Calculated properties

compound & symmetry & system & functional & result \\
\hline
chalcopyrite magnesium germanium phosphide & - & valence-band holes & PBEsol on HSE06 bands + SOC & μ$_{drift}$ (∥ a, 300 K) 260 cm²/Vs; μ$_{drift}$ (∥ c, 300 K) 450 cm²/Vs \\
Zn$_{4}$Te$_{3}$Se & No. 215 & electrons in the conduction band & PBEsol on HSE06 bands + SOC & carrier drift mobility (300 K) 920 cm²/Vs; weighted mobility (T = 300 K) 51 cm²/Vs; diffusion coefficient D at 300 K 24 cm²/s; momentum relaxation time at 300 K 79 fs; acoustic phonon contribution to resistivity (to the nearest 5%) 0.00; conductivity mass (300 K) 0.15 m_0 \\
Sn$_{3}$GeO$_{8}$ & No. 71 & valence-band holes & PBEsol on HSE06 bands & μ$_{drift}$ (∥ a, 300 K) 20 cm²/Vs; μ$_{drift}$ (∥ b, 300 K) 23 cm²/Vs; μ$_{drift}$ (∥ c, 300 K) 20 cm²/Vs \\